First-principles data

formula	symmetry	system	method	remark	formation energy per atom [eV atom⁻¹]	experimental value
Br2C3O3Ru	C2/m	-	r2SCAN+rVV10	-	-0.76	-
GdDyZn2As2O2	P4mm	-	DFT (r2SCAN)	-	-2.03	-
CaO8Zn7	P3m1	-	DFT (r2SCAN)	-	-1.79	-
Cu2Se3	R-3m	-	DFT (LDA)	doubtful: it includes the strain energy of another functional's geometry	-0.05	-
Li2AcInO4	I-42m	-	DFT (r2SCAN)	-	-2.43	-
Cu0.75Ag2.25PSe4	Pmn21	random alloy	DFT (r2SCAN)	-	-0.16	-
Ba2Cu3LuO6	P4/mmm	-	r2SCAN+U	-	-2.17	-
Ge7Si6C	R3m	-	MS1	doubtful: it includes the strain energy of another functional's geometry	0.20	-
In5P2As2Sb	C2	-	DFT-PBEsol	-	-0.16	-
Fr2Rb2Se	R-3m	-	DFT-PBEsol	-	-0.57	-
Ti4AuInC2	P-6m2	-	DFT (r2SCAN)	-	-0.76	-
MnPd2	C2/m	-	optPBE-vdW	-	-0.24	-
Br12Pb7Se	R-3	-	r2SCAN+rVV10	-	-0.96	-
Fr2HgI4	P21/m	-	r2SCAN+rVV10	-	-1.17	-
Bi4Sb3Se	Pm	-	hybrid DFT (HSE06)	doubtful: it relaxed to a cell whose proportions differ from the given one's by over 8%	-0.01	-
CaLa3Ni2Si2	P1	-	hybrid DFT (HSE06)	doubtful: it includes the strain energy of another functional's geometry	-0.54	-
AlGa4InP4Sb2	P1	-	optB86b-vdW	doubtful: it includes the strain energy of another functional's geometry	-0.28	-
C16Co2F24Se8	P-1	-	DFT (LDA)	doubtful: it includes the strain energy of another functional's geometry	-1.08	-
Rb4OSe	P4/mmm	-	DFT-PBEsol	-	-0.96	-
GaH4Li	Cmcm	-	DFT (r2SCAN)	-	-0.15	-
CaGePd3	Imma	-	hybrid DFT (HSE06)	doubtful: it relaxed to a cell whose proportions differ from the given one's by over 8%	-0.74	-
C18H6F10	P-1	-	r2SCAN+rVV10	-	-0.53	-
B1 MgO	-	-	DFT (r2SCAN)	-	-2.97	formation enthalpy -601.6 kJ/mol (298 K, microcrystal)
Co5IrTa2	Amm2	-	PET-OMat-S (machine-learned potential)	-	-0.32	-